Computed values

Crystal & Space group & Case & Method & Remark & Result & measured \\
\hline
zinc-blende InP & - & - & RPBE+D3 & - & m$_h$* (harmonic average over directions) 0.127 m₀ & hole mass = 0.6 m_e (298 K, density-of-states) \\
B1 LiCl & - & - & PBEsol & doubtful & m$_h$* (harmonic average over directions) 1.116 m₀ & - \\
zinc-blende AlAs & F$\bar{4}$3m & +0.5% axial strain in the [001] direction & PBE+D3 & doubtful & m$_h$* (harmonic average over directions) 0.235 m₀; strain energy 0.127 meV/atom; uniaxial stress σ (positive in tension) 0.360 GPa & - \\
hexagonal K$_5$AgSe$_3$ & P$\bar{6}$2m & - & PW91 & doubtful & m$_h$* (harmonic average over directions) 4.071 m₀ & - \\
beta-cristobalite SiO$_2$ & I$\bar{4}$2d & - & WC & - & m$_h$* (harmonic average over directions) 3.159 m₀ & - \\
tetragonal ordered Ga$_{0.5}$Al$_{0.5}$P & P$\bar{4}$m2 & (001) biaxial strain, ε$_∥$ = +2%, ε$_⊥$ = 0 & LDA+SOC & - & m$_h$* (harmonic average over directions) 0.275 m₀ & - \\
orthorhombic ordered Sb$_2$Se$_{1.5}$Te$_{1.5}$ & Pmn2$_1$ & - & PBE+D3(BJ) & - & m$_h$* (harmonic average over directions) 0.755 m₀ & - \\
Mg4S2SeTe & Imma & Imma order with 62% unlike pairs & LAK & - & m$_h$* (harmonic average over directions) 0.368 m₀ & - \\